First-principles data

Task: estimate the r²SCAN result for Ca<sub>3</sub>Al<sub>2</sub>Ge<sub>3</sub>O<sub>12</sub> (Ia-3d) (calculated at 300 K).
Answer: isotopically pure lattice thermal conductivity 11 W/mK, isochoric volumetric heat capacity 2.68 MJ/(m³ K), heat-capacity-weighted anharmonic phonon linewidth as a percentage of frequency 1.1 and cubic force at classical thermal amplitudes (% of harmonic) 14

Q: What does r²SCAN give for BaCa<sub>2</sub>Zn<sub>2</sub>Sn<sub>2</sub> intermetallic (R-3m)?
A: The per-atom electron population of the occupied Sn(5p) states is 4.2 and the normalized first moment of the occupied Sn 5p projected density of states about E<sub>F</sub> is -2.24 eV.

Q: What does r²SCAN give for Pd<sub>3</sub>Au<sub>3</sub>Ga<sub>2</sub> intermetallic (P-62m)?
A: The electronic DOS at the Fermi energy is 0.47 per eV per atom.

Task: estimate the vdW-DF-cx result for a Hf<sub>Sr</sub> center in SrPdZnGa intermetallic (R3m) (site fraction 1/8) (remark: doubtful: it includes the strain energy of another functional's geometry).
Answer: substitution energy E<sub>sub</sub> 1.58 eV